At the r2SCAN+rVV10 level, melt-quenched amorphous Zr–Hf–La–O–N (29 at.% Zr, 3.5 at.% Hf, 2.1 at.% La, 60.2 at.% O and 5.2 at.% N) (remark: a learned potential made the glass) shows a mass density of 5.89 g/cc.

At the r2SCAN+rVV10 level, amorphous Ge49Se51 (remark: a learned potential made the glass; its conductivities tend to be high) shows a Cahill-Pohl minimum thermal conductivity at 300 K of 0.36 W m-1 K-1, a Cahill minimum lattice thermal conductivity κ_min at high temperature of 0.37 W m-1 K-1, a longitudinal elastic wave speed of 2.79 km/s and a shear wave velocity of 1.56 km/s.